With r²SCAN with HSE06 band edges, we obtain for interstitial Zr in La2Zr2O7 in Fd-3m (in the growth that favours it most) (remark: further charges may be stable) a formation energy with Fermi level at valence band top (charge -2) of 12.40 eV.

Calculations on Eu5Ru2O12 in C2/m with PBEsol+U yield an electronic permittivity of 7.38, a refractive index of 2.72, a birefringence of 1.194, a reflectance below the gap of 0.213, an electronic polarisability of 42.0 Å³ per formula unit and a highest polar longitudinal frequency of 702 cm-1.

Calculations on a (21-30) slab of RbSnP in P6_3mc, No. 186 with r²SCAN+rVV10 yield a surface energy of 0.56 J/m2.

With DD-RSH-CAM, we obtain for a lithium substitutional on magnesium in BaMgO2 in P4/nmm, No. 129 (remark: further charges may be stable) a transition level above valence band (0/-1) of 1.76 eV and a transition level below conduction band (0/-1) of 3.90 eV.

Calculations on a (1 0 0) slab of Ti4SiC2 in Cmcm, No. 63 (terminated by Ti4SiC2 over Ti4SiC2) with r²SCAN yield a work function of 3.39 eV.

Calculations on BaZnS2O8 in R-3 with HSE yield a calculated smallest direct gap of 7.585 eV.

With r²SCAN, we obtain for beryllium sulfide in R3m, No. 160 a volume of 14.4 Å³/atom.

Calculations on B2 HfPt with r²SCAN yield an interband ε2 (0.5 eV) of 51, an interband ε2 (0.75 eV) of 39, an interband ε2 (1 eV) of 30, an interband ε2 (1.25 eV) of 14, an interband ε2 (1.5 eV) of 14 and an interband ε2 (2 eV) of 8.1.

Calculations on Li4InBr5 in P3m1, No. 156 with r²SCAN+rVV10 yield a nearest neighbours (Li–Br) of 2.49 Å and a nearest neighbours (In–Br) of 3.04 Å.

Calculations on SrHo2S4 in Pnma, No. 62 (calculated at 300 K) with r²SCAN yield a median speed (heat carriers along the worst direction) of 1.6 km/s and a median lifetime (heat carriers along the worst direction) of 17 ps.

With r²SCAN+rVV10 with HSE06 band edges, we obtain for R-3m RbNdO2(10-14) on I-4 Cu2ZnSnS4(001) (remark: 4f levels left out) a valence offset (film less substrate) of -1.90 eV and a conduction offset (film less substrate) of 1.56 eV.

With r²SCAN+rVV10, we obtain for CdGaCl4 in P-1, No. 2 a mean Bader basin volume (Cd) of 24.3 Å³, a mean Bader basin volume (Ga) of 10.7 Å³ and a mean Bader basin volume (Cl) of 31.3 Å³.

Calculations on MnZn2 in I4/mmm, No. 139 with r²SCAN yield a reflectance (450 nm) of 50 %, a reflectance (550 nm) of 59 %, a reflectance (633 nm) of 62 % and a reflectance (650 nm) of 62 %.

Calculations on GaNb3(PO4)6 in R3, No. 146 with r²SCAN yield a rms displacement at 298 K (Ga, c) of 0.077 Å, a rms displacement at 298 K (Ga, perpendicular to c) of 0.072 Å, a rms displacement at 298 K (Nb, c) of 0.067 Å, a rms displacement at 298 K (Nb, perpendicular to c) of 0.063 Å, a rms displacement at 298 K (P, c) of 0.078 Å and a rms displacement at 298 K (P, perpendicular to c) of 0.071 Å.

With r²SCAN, we obtain for Ca2RhIr3Si4 in P-4m2 a states at the Fermi level per eV per atom of its element (Ca 3d) of 0.34, a states at the Fermi level per eV per atom of its element (Rh 4d) of 0.25, a states at the Fermi level per eV per atom of its element (Ir 5d) of 0.42 and a states at the Fermi level per eV per atom of its element (Si 3p) of 0.37.

Calculations on ReP3 in Pnma, No. 62 with r²SCAN+SOC (remark: The undoped crystal's own electrons and holes change the coefficient by 10 μV/K or more up to 10¹⁸ per cm³ at 300 K, up to 10²⁰ at 600 K and up to 10²⁰ at 900 K, and the second set's often at heavier doping and lower temperature too. Those values, of which some even have their sign reversed, hang on the gap, and on giving electrons and holes the same relaxation time. r2SCAN usually makes a gap too narrow) yield a undoped Seebeck coefficient (600 K) of -37 μV/K and a undoped Seebeck coefficient (900 K) of -51 μV/K.

Calculations on Li2TlNp3Se6 in C2/m, No. 12 with r²SCAN+rVV10 yield an energy above hull of 55 meV/atom, a cohesive energy of 4.59 eV/atom, a density of 7.19 g/cm³ and a formation energy with spin-orbit coupling of -1.466 eV/atom.

With r²SCAN, we obtain for MgCrO4 in Cmcm (at 300 K) a cubic forces at classical thermal displacements percent of harmonic of 13, a four phonon percent of heat carrying phonons scattering of 8 and a tunnelling percent of conductivity of 3.

Calculations on K2NiH4 in I4/mmm, No. 139 (shear strain of +0.75% between the [001] and [100] directions) with HSE yield a mean distance to the nearest neighbour of 1.892 Å, a shortest distance from Ni to its first shell of neighbours of 1.534 Å and a longest distance from Ni to its first shell of neighbours of 1.534 Å.

With r²SCAN, we obtain for a (1 1 2) slab of WMoNiB2 in Imm2, No. 44 (terminated by B over Mo) a work function of 4.97 eV.

With DFT-LDA, we obtain for C5H13O3P in P2_1/c, No. 14 (at 2 GPa) a calculated band gap of 5.26 eV.

With r²SCAN+rVV10, we obtain for C2/m Ga2O3(100) on P42/mnm SnO2(101) a work of separation of 1.56 J/m², a shortest distance across of 1.87 Å and an interface dipole of -0.574 eV.

Calculations on SnSiSe4 in P-42c, No. 112 with r²SCAN+rVV10 shifted to the HSE06 gap yield a calculated onset above band gap of 0.25 eV, an onset of direct absorption at 10 per μm of 2.80 eV, a direct absorption at 589 nm of 4.1 per μm and an efficiency of an ideal solar cell 0.5 μm thick by direct absorption of 25.7 %.

Calculations on CrIrI6 in C2, No. 5 with r²SCAN+U+rVV10 yield a sizes of spin moments (with spin-orbit coupling, Cr) of 3.18 μB and a net spin moment (with spin-orbit coupling) of 3.02 μB per formula unit.

With r²SCAN+rVV10, we obtain for a neutral Ag vacancy in Ag2CdSiTe4 in I-42m (Ag-rich) a formation energy of 0.20 eV.

With r²SCAN+SOC, we obtain for free carriers (electrons) in SrAu2GeSe4 in I222, No. 23 (remark: The undoped crystal's own electrons and holes change the coefficient by 10 μV/K or more up to 10¹⁸ per cm³ at 900 K, and the second set's often at heavier doping and lower temperature too. Those values hang on the gap, and on giving electrons and holes the same relaxation time. r2SCAN usually makes a gap too narrow. HSE06 gives these bands a gap of 1.11 eV) a highest power factor over relaxation time (with a coefficient of at least 100 microvolt per K, 300 K) of 4.3 ×10¹⁰ W/(m K² s) and a highest power factor over relaxation time (with a coefficient of at least 100 microvolt per K, 600 K) of 15 ×10¹⁰ W/(m K² s).

Calculations on Ba3NCl3 in C2/m, No. 12 with r²SCAN+SOC yield a valence spin splitting of 0.00 meV, a valence spin splitting coefficient α of 0.00 eV Å, a conduction spin splitting of 0.00 meV and a conduction spin splitting coefficient α of 0.00 eV Å.

Calculations on a germanium substitutional on carbon (site 3 of 7) in Hf4Nb2TiC7 in Imm2, No. 44 (site fraction 1/14) with TM (remark: doubtful: it includes the strain energy of another functional's geometry) yield a substitution energy of 2.92 eV.

Calculations on Mo2Ga4Al3 in C2/m, No. 12 with r²SCAN yield a nearest neighbours (Mo–Al) of 2.62 Å, a nearest neighbours (Al–Al) of 2.64 Å and a nearest neighbours (Ga–Ga) of 2.64 Å.

Calculations on Ta2BeP in P21/m with r²SCAN yield an electrons per atom (filled shells, Ta 5d) of 4.2, a band centre from the Fermi level (filled shells, Ta 5d) of -3.32 eV, an electrons per atom (filled shells, P 3p) of 3.4 and a band centre from the Fermi level (filled shells, P 3p) of -6.25 eV.

With r²SCAN+SOC, we obtain for Cs2TcI2Br4 in I4/mmm, No. 139 an orbital moments (spins along c, Br) of 0.001 μB and an orbital moments (spins along a, Br) of 0.003 μB.

Calculations on CaCeAs2 in R-3m, No. 166 with r²SCAN+rVV10 yield an electron mass (in the ab plane) of 33 m_e and an electron mass (along c) of 28 m_e.